DFT results

Compound  Symmetry  Case  Theory  Remark  Result
Ruddlesden-Popper Sr2SnO4  I4/mmm  interstitial Sn  HSE06  further charges may be stable  transition level above valence band (+4/+2) 1.89 eV; transition level below conduction band (+4/+2) 2.62 eV; transition level above valence band (+2/0) 3.88 eV; transition level below conduction band (+2/0) 0.63 eV
chalcopyrite CuAlSe2  I-42d  F on Se's site, in the growth that favours it most  r2SCAN with HSE06 band edges  -  formation energy with Fermi level in mid gap 2.21 eV
sodium calcium manganese chloride Na₂CaMnCl₆  #146  -  r2SCAN+U+rVV10  -  electron density of states mass 16 m_e; effective density of conduction states at 300 K 1.6e+21 per cm³; distance to the next conduction band of its spin 0.00 eV; distance to the conduction bottom of the other spin 0.13 eV; hole mass 6.9 m_e; hole density of states mass 7.4 m_e
LaVAs3  Pbcm  -  r²SCAN  -  net moment 0.00 μB per atom
Y3Mg3Pd2Ga  P-62m  -  r²SCAN  -  mean Bader charge (Y) 1.56 e; mean Bader charge (Mg) 1.33 e; mean Bader charge (Pd) -2.80 e; mean Bader charge (Ga) -3.08 e
Y3AlO6  R-3  O vacancy  the study of a defect (r2SCAN, against HSE06's band edges)  -  mid-gap formation energy of an O vacancy at the oxygen-poor limit 0.33 eV
cesium copper aluminum fluoride CsCuAlF$_6$  Pnma, No. 62  -  HSE06  -  electronic permittivity 2.18; refractive index 1.48; birefringence 0.031; reflectance below the gap 0.037; electronic polarisability 8.56 Å³ per formula unit
Gd6NiCl10  P-1  -  r2SCAN+rVV10  -  energy of formation -2.18 eV per atom
chalcopyrite zinc silicon diarsenide  I$\bar{4}$2d, No. 122  -  r²SCAN  -  Frohlich binding (hole) 4 meV; Frohlich binding (electron) 5 meV
CaPtZn2Ge  Imm2  -  r²SCAN  -  electrons per atom (filled shells, Pt 5d) 9.2; band centre from the Fermi level (filled shells, Pt 5d) -3.41 eV; electrons per atom (filled shells, Zn 3d) 10; band centre from the Fermi level (filled shells, Zn 3d) -7.53 eV; electrons per atom (filled shells, Ge 4s) 1.7; band centre from the Fermi level (filled shells, Ge 4s) -8.99 eV
indium gallium molybdenum oxide InGaMoO$_6$  P4$_2$nm, No. 102  -  r²SCAN  -  shear modulus 82.7 GPa; Young's modulus 218 GPa; Poisson ratio 0.32; density 6.16 g/cm³; hydrostatic bulk modulus 200 GPa; universal anisotropy index 1.4
ordered Ge$_{0.1875}$Si$_{0.8125}$  P1, No. 1  (1$\bar{2}$3) face, top layer Ge$_2$Si$_6$, then GeSi$_7$, from the bulk band edges  HSE06  -  surface ionization energy 5.22 eV
Ti$_3$Ni$_3$GeSi$_2$  P$\bar{6}$2m, No. 189  -  r²SCAN  -  unscreened plasma energy of free electrons 1.83 eV; least unscreened plasma energy over polarisations 1.52 eV; lowest plasmon 18.73 eV; sunlight absorbed by an opaque piece 47 %; daylight through a 10 nm film 23 %; width of hyperbolic range 0.00 eV
potassium silver manganese bromide K₂AgMnBr₅  #36  -  HSE06  -  calculated band gap 3.98 eV
double perovskite Ba2MgWO6  Fm-3m  (111) surface, ending in half a plane of Mg over BaO3, from the bulk band edges  HSE06  -  surface electron affinity 0.53 eV
C$_{10}$H$_9$ClCuN$_2$O$_5$  C2/m, No. 12  -  r2SCAN+rVV10  -  energy of formation -0.13 eV per atom
CsScUS5  Cmcm  -  r2SCAN+rVV10  -  energy above hull 0.0 meV/atom; cohesive energy 5.05 eV/atom; density 4.66 g/cm³; formation energy with spin-orbit coupling -1.747 eV/atom
Ba4Fe2PtO10  Cmce  -  r2SCAN+U  -  other spins edge below the valence band top 0.35 eV; other spins edge above the conduction band bottom 0.99 eV
cubic antiperovskite Ni$_3$CuN  -  -  HSE06  -  energy of formation 0.01 eV per atom
Li$_2$Fe(CO$_3$)(PO$_4$)  P$\bar{1}$, No. 2  -  r2SCAN+U shifted to the HSE06 gap  -  onset of direct absorption at 1 per μm 4.15 eV; calculated onset above band gap 0.48 eV; onset of direct absorption at 10 per μm 4.66 eV; direct absorption at 589 nm 0.00 per μm; efficiency of an ideal solar cell 0.5 μm thick by direct absorption 0.2 %
RbSeO2F  P21/m  +1.6% biaxial strain in the (001) plane  HSE06+BSE  -  binding energy of the lowest direct exciton 2.788 eV; energy of the lowest bright exciton 2.491 eV
intermetallic FePt$_8$Al$_2$  C2/m, No. 12  -  r2SCAN + spin-orbit coupling  -  magnetic hardness parameter 4.04; bound on the energy product 17 kJ/m³; spin magnetisation 0.29 T
Ag$_2$Al$_2$Te$_3$S  C2, No. 5  -  r2SCAN+rVV10  -  electron mass (at 2° from a) 0.18 m_e; electron mass (along b) 0.20 m_e; electron mass (at 2° from the normal to the ab plane) 0.20 m_e
intermetallic Pd$_4$Pt$_3$Au  C2/m, No. 12  -  r²SCAN  -  calculated band gap with spin-orbit coupling 0.00 eV
RaPb2Se3  Immm  -  HSE06  -  calculated band gap 1.95 eV
ZB indium(III) phosphide  -  cadmium substituting for indium next to an indium vacancy  HSE06  Cd_In–v_In(0) can rearrange into a lower defect; the host may rearrange around Cd_In–v_In(0); Cd_In–v_In can rearrange into a lower defect  transition level above valence band (0/-3) 1.23 eV; transition level below conduction band (0/-3) 0.12 eV
PbSi8C  R3m  -  vdW-DF3-opt2  -  volume 19.9 Å³ per atom
rubidium lithium thallium chloride RbLiTl$_2$Cl$_8$  R32, No. 155  -  r2SCAN + spin-orbit coupling  -  r2SCAN gap with the coupling 2.55 eV
intermetallic HfRuPtAl  I$\bar{4}$m2, No. 119  -  r²SCAN  -  field gradient's asymmetry (Hf) 0.00; field gradient's asymmetry (Ru) 0.00
MnTaSe3  P21/m  at 2 GPa  HSE06  -  calculated band gap 0.00 eV
LiPb$_2$SbTe$_4$  P2/m, No. 10  -  HSE06  -  calculated band gap 0.19 eV
Sr$_2$ZnAsP  Cmc2$_1$, No. 36  -  r2SCAN+rVV10 and r2SCAN  signs depend on the cell's orientation  piezoelectric strain coefficient (d15) -2.6 pC/N; piezoelectric strain coefficient (d24) -25.6 pC/N; piezoelectric strain coefficient (d31) 12.0 pC/N; piezoelectric strain coefficient (d32) -82.5 pC/N; piezoelectric strain coefficient (d33) 62.7 pC/N